Simulation summary

We ran r²SCAN on TiAg₂Zn₄ [Cmmm] and found that its spectral reflectance R(λ) at 450 nm is 68 %, its spectral reflectance R(λ) at 550 nm is 62 %, its spectral reflectance R(λ) at 633 nm is 66 % and its spectral reflectance R(λ) at 650 nm is 66 %.

We ran r2SCAN+SOC on VPd₉Au₂ [P4/mmm] and found that its mL(Au) with spins along the c direction is 0.006 μB and its orbital moment of Au for a-axis magnetisation is 0.006 μB.

When MgV₂O₆ (100) [C2/c] (terminated by O over O, V and O) is calculated with r²SCAN, the γ_surf is 0.60 J m⁻².

When an isolated sheet of TiSnPtS₆ [R3] (3 monolayers) is calculated with LDA, the cleavage energy Ecl is 0.29 J m⁻².

When Rb₂LiAlBr₆ [P3̄m1] is calculated with r2SCAN+rVV10, the shortest Al–Br bond length is 2.51 angstrom, the shortest Li–Br bond length is 2.65 angstrom and the shortest Rb–Br bond length is 3.65 angstrom.

When PtCu₂Ga₂ [C2/m] is calculated with r²SCAN, the width of the hyperbolic frequency range is 0.00 eV and the average interband ε₂ between 800 and 2500 nm is 34.

When Si₀.₇₇₈N₀.₂₂₂:H glass (19 at.% H, 2.310 g/cc) is calculated with r2SCAN+rVV10 (remark: a learned potential made the glass), the cell pressure is 1.4 GPa.

When Ni₅SiSeS [Cmcm] is calculated with SevenNet-0 (machine-learned potential) (remark: doubtful: it includes the strain energy of another functional's geometry), the E_mix (ref. Ni₅SiSe₂ and Ni₅SiS₂, both I4/mmm) is 6.345 meV/atom.

When V3SnC [Cmcm] is calculated with r²SCAN, the density of electronic states at εF is 0.39 per eV per atom.

When Ba₂IrZnO₆ [Fm3̄m] (at 3 gigapascals) is calculated with AM05+U (remark: not the ground state), the atomic volume is 12.5 Å^3/atom.

We ran r²SCAN on Hf₂ZrPd₄Sb₄ [I4̄2m] (calculated at 300 K) and found that its frequency at 50% cumulative lattice thermal conductivity for 100 nm grains is 54 cm^-1 and its frequency at 90% cumulative lattice thermal conductivity for 100 nm grains is 122 cm^-1.

We ran r2SCAN+U on CuMgMn₃O₈ [C2/m] and found that its average QTAIM charge of Cu is 1.29 e, its average QTAIM charge of Mg is 1.77 e, its average QTAIM charge of Mn is 1.98 e and its average QTAIM charge of O is -1.12 e.